First-principles data

At the PET-MAD-S 1.6 (machine-learned potential) level, RuRh2In3 (space group P4/mmm) shows a unit cell volume of 98.76 Å³, a number of atoms in the cell of 6 and a volume per atom of 16.46 Å³.
At the SevenNet-l3i5 (machine-learned potential) level, HfAu5Zn4 (space group P4/mmm) shows a unit cell volume of 168.3 Å³, a number of formula units Z of 1 and a volume per atom of 16.83 Å³.
At the PBEsol level, AgSn (space group P63/mmc) shows a unit cell volume of 89.90 Å³ and a number of formula units Z of 2.
According to rev-vdW-DF2, WTaSSe3 (space group P3m1) has a unit cell volume of 123.9 Å³ and a number of formula units Z of 1.
At the GFN1-xTB (tight binding) level, SnSi4 (space group R-3m) shows a unit cell volume (hexagonal axes) of 710.5 Å³ and a number of formula units Z of 6.
At the rigid-ion Morse (force field) level, SnSi3O8 (space group Fmm2) shows a unit cell volume of 976.8 Å³ and a number of atoms in the cell of 48.
At the PBEsol level, Ti3InAl2 (space group P4/mmm) shows a unit cell volume (6 atoms) of 99.89 Å³.
According to PBE, Sc2CoSi2 (space group C2/m) has a unit cell volume (20 atoms) of 323.2 Å³.
According to r2SCAN+rVV10, K3Mn2H2F5 (space group Immm) has a unit cell volume of 346.3 Å³ and a number of formula units Z of 2.
According to PET-OMAD-S (machine-learned potential), HfZrTiN2 (space group R3m) has a unit cell volume (hexagonal axes) of 194.0 Å³ and a number of atoms in the cell of 15.
At the EAM (force field) level, Ti3TaCo4Al4 (space group Pmm2) (remark: doubtful: it relaxed to a cell whose proportions differ from the given one's by over 8%) shows a unit cell volume of 179.4 Å³ and a number of atoms in the cell of 12.
According to PBEsol, KTaO3 (space group R-3) has a unit cell volume (hexagonal axes, 30 atoms) of 452.2 Å³.